DFT results

1. TaSb3S8 (R-3m): r²SCAN+rVV10 Ta-site V$_{zz}$ 5.90 ×10²¹ V/m², (V$_{xx}$ − V$_{yy}$)/V$_{zz}$ at the Ta site 0.00, absolute value of the nuclear quadrupole coupling constant of tantalum 452 MHz, highest nuclear quadrupole resonance frequency of tantalum 96.9 MHz, Sb-site V$_{zz}$ -3.25 ×10²¹ V/m², (V$_{xx}$ − V$_{yy}$)/V$_{zz}$ at the Sb site 0.48
2. stannite CdAg$_2$GeSe$_4$: HSEsol heat of formation -0.38 eV/atom
3. monoclinic hafnium(IV) oxide (P2$_1$/c, no. 14), pair made of lanthanum replacing hafnium and carbon replacing oxygen: DFT-HSE06 (remark: the host may rearrange around C_O–La_Hf(+5); C_O–La_Hf(+5) may not be converged) metastable charge-state transition level (+5/+4) referenced to the VBM 2.89 eV, metastable charge-state transition level (+5/+4) under the CBM 2.80 eV
4. Al$_2$Fe(010) slab (Fddd, no. 70), top layer Al, then Fe, from the bulk band edges: DFT-HSE06 valence band maximum below the vacuum level 4.86 eV
5. GaAuTe$_4$ (C2/m, no. 12): r²SCAN+rVV10 bare intraband plasma frequency ħω_p 4.83 eV, minimum unscreened plasma energy over polarizations 2.23 eV, energy of the lowest plasmon mode 16.28 eV, −ε′/ε″ (633 nm) 0.33, solar absorptance α$_s$ (opaque) 33 %, VLT (10 nm film) 18 %
6. ScAgSi$_2$O$_6$ (C2/c, no. 15), temp. 600 K: DFT-r2SCAN lattice thermal conductivity κ$_L$ of an individual 100 nm crystallite along the a axis 1.6 W/m-K, lattice thermal conductivity along the b axis within a single 100 nm grain 1.4 W/m-K, grain-interior phonon thermal conductivity parallel to c at 100 nm grain size 2.9 W/m-K
7. CdK$_3$B$_5$O$_{10}$ (P2$_1$/c, no. 14): r²SCAN shifted to the HSE06 gap direct absorption edge (α = 1 μm⁻¹) 5.94 eV, computed onset energy in excess of the band gap E$_g$ 0.27 eV, direct absorption edge (α = 10 μm⁻¹) 7.08 eV, absorption coefficient at 589 nm from direct transitions 0.00 per μm, ideal solar cell efficiency η (thickness L = 0.5 μm, direct absorption) 0.0 %
8. Sr2ZnBiP (Cmc21, No. 36): r²SCAN+rVV10 density of states at the Fermi level with spin-orbit coupling 0.007 per eV per atom